Mo2Y2O7 (I41/a); r2SCAN+U; conventional cell volume (Z = 4): 546.0 Å³; volume per atom: 12.41 Å³
bismuth (P-3c1); r2SCAN+rVV10; unit-cell volume (28 atoms): 1100 Å³
Al2V3Nb3 (I4mm); HSE06; volume of the unit cell (16 atoms): 249.0 Å³
V4Mn2Ba3O14F2 (C2/m); r2SCAN+U; volume of the unit cell (50 atoms): 730.0 Å³
AlCuNiZr (P63mc); vdW-DF3-opt1; conventional cell volume (8 atoms): 117.4 Å³
Mo13Nb3 (Pm-3m); r2SCAN; cell volume V: 255.8 Å³; number of formula units Z: 1; volume per atom: 15.99 Å³
Nb2HfYGe2 (P4mm); BEEF-vdW; unit cell volume (6 atoms): 118.9 Å³
Zn4Cd2S3Se3 (Cm); PBEsol; unit cell volume: 541.3 Å³; number of formula units Z: 2
SnTiCa2O6 (P4mm); MACE-MPA-0+D3(BJ) (machine-learned potential); unit cell volume: 126.0 Å³; number of formula units Z: 1
ordered W0.5Mo0.5Pt2 (P4/mmm); PBEsol; cell volume: 90.18 Å³; number of atoms in the cell: 6
cesium tetrachlorogallate (I41/a); r2SCAN+rVV10; volume of the conventional unit cell: 789.8 Å³; number of atoms in the cell: 24; volume per atom: 32.91 Å³
In4C2Ge (R3m); LDA; conventional cell volume (hexagonal axes, 21 atoms): 412.1 Å³; volume per atom: 19.62 Å³